r2SCAN run on (101)-oriented YNi2B2C surface in #139, top layer Ni, then B and, on the other side, top layer Y, then Ni finished: averaged surface energy E_surf = 2.39 J/m², mean tensile surface stress averaged over in-plane directions = 1.0 N/m
r2SCAN run on (001)-oriented Sr2Rh4PtB4 surface in #69, top layer Rh2Pt, then 2 B and, on the other side, top layer 2 B, then Sr finished: averaged surface energy E_surf = 2.03 J/m², mean tensile surface stress averaged over in-plane directions = 0.6 N/m
r2SCAN run on (112)-oriented Cu3FeS4 surface in #121, top layer 0.5 S (out of 4 S), then Cu3Fe and, on the other side, top layer 3.5 S (out of 4 S), then Cu3Fe finished: averaged surface energy E_surf = 0.62 J/m², mean tensile surface stress averaged over in-plane directions = -0.7 N/m
r2SCAN run on (001)-oriented Sc4MgPd5 surface in #123, top layer Mg, then Pd and, on the other side, top layer Pd, then Sc finished: averaged surface energy E_surf = 1.31 J/m², mean tensile surface stress averaged over in-plane directions = 0.8 N/m
r2SCAN run on (010)-oriented Y4C7 surface in #14, top layer Y, then C and, on the other side, top layer C, then Y finished: averaged surface energy E_surf = 2.13 J/m², mean tensile surface stress averaged over in-plane directions = 0.4 N/m
r2SCAN run on (102)-oriented Bi2Cu2O2TeSe surface in #99, top layer half a layer of Cu, then O and, on the other side, top layer half a layer of Cu, then O and Se finished: averaged surface energy E_surf = 0.46 J/m², mean tensile surface stress averaged over in-plane directions = 0.0 N/m
r2SCAN run on (112)-oriented Sr2Mn3Bi2O2 surface in #139, top layer half a layer of Mn, then Sr, pattern: 2 of 2 that end so finished: averaged surface energy E_surf = 0.83 J/m², mean tensile surface stress averaged over in-plane directions = 1.0 N/m
r2SCAN run on CaV4O8 in Cm, (001) surface, ending in half a plane of O over V, O, O and O and, on the other side, ending in half a plane of O over O and Ca finished: averaged surface energy E_surf = 1.15 J/m², mean tensile surface stress averaged over in-plane directions = 0.3 N/m
r2SCAN run on (110)-oriented HfTaFe4 surface in #216, top layer 2 Fe, then HfTaFe2 and, on the other side, top layer HfTaFe2, then 2 Fe finished: averaged surface energy E_surf = 2.81 J/m², mean tensile surface stress averaged over in-plane directions = 1.9 N/m
r2SCAN run on (001)-oriented Sc5NiCu4 surface in #123, top layer Sc, then Ni and, on the other side, top layer Cu, then Sc, Cu, Sc and Cu finished: averaged surface energy E_surf = 1.65 J/m², mean tensile surface stress averaged over in-plane directions = 1.1 N/m
r2SCAN run on h-ZrRuP in P-62m, (0001) surface, ending in Ru3P2 over Zr3P and, on the other side, ending in Zr3P over Ru3P2 finished: averaged surface energy E_surf = 2.48 J/m², mean tensile surface stress averaged over in-plane directions = 1.0 N/m
r2SCAN run on (103)-oriented YTiGe surface in #139, top layer Ti, then Ge and, on the other side, top layer Ge, then Y2Ti finished: averaged surface energy E_surf = 1.69 J/m², mean tensile surface stress averaged over in-plane directions = 0.8 N/m
r2SCAN run on (111)-oriented GeSi64 surface in #215, top layer 16 Si, then 15 Si and, on the other side, top layer Ge, then 16 Si finished: averaged surface energy E_surf = 1.42 J/m², mean tensile surface stress averaged over in-plane directions = 0.4 N/m